DFT results

Crystal & Space group & Theory & Mean distance from W to its 7 nearest neighbours [Å] & Mean distance from Ta to its 7 nearest neighbours [Å] \\
\hline
Ta3WB4 & Cm & r2SCAN & 2.402 & 2.410 \\